First-principles data

1. Mn8WSc3 [P1, No. 1]: DFT-r2SCAN G 67.0 GPa, elastic modulus (E) 154 GPa, lateral contraction ratio ν 0.15, mass density 6.62 g/cm^3, bulk modulus 73.6 GPa, universal elastic anisotropy index 0.06
2. Rh6In2C [Fm-3m]: DFT-r2SCAN G 87.2 GPa, elastic modulus (E) 231 GPa, lateral contraction ratio ν 0.33, mass density 11.2 g/cm^3, bulk modulus 224 GPa, universal elastic anisotropy index 0.61
3. RuCoScSi [F-43m, No. 216]: DFT-r2SCAN G 111 GPa, elastic modulus (E) 283 GPa, lateral contraction ratio ν 0.27, mass density 7.37 g/cm^3, bulk modulus 205 GPa, universal elastic anisotropy index 0.11
4. Pt3PdS4 [P4_2/m, No. 84]: DFT-r2SCAN G 50.2 GPa, elastic modulus (E) 136 GPa, lateral contraction ratio ν 0.35, mass density 9.92 g/cm^3, bulk modulus 155 GPa, universal elastic anisotropy index 0.47
5. LiErS2 [R-3m]: DFT-r2SCAN G 33 GPa, elastic modulus (E) 83 GPa
6. In4NiSc5 [P4/mmm, No. 123]: DFT-r2SCAN G 41.7 GPa, elastic modulus (E) 106 GPa, lateral contraction ratio ν 0.27, mass density 5.88 g/cm^3, bulk modulus 78.1 GPa, universal elastic anisotropy index 0.65
7. ordered Ta0.2Nb0.8Mo [P4/mmm, No. 123]: DFT-r2SCAN G 78.4 GPa, elastic modulus (E) 211 GPa, lateral contraction ratio ν 0.35, mass density 10.3 g/cm^3, bulk modulus 231 GPa, universal elastic anisotropy index 0.76
8. AlTm2Si2 [Immm, No. 71]: DFT-r2SCAN G 66.0 GPa, elastic modulus (E) 162 GPa, lateral contraction ratio ν 0.23, mass density 7.20 g/cm^3, bulk modulus 97.8 GPa, universal elastic anisotropy index 0.33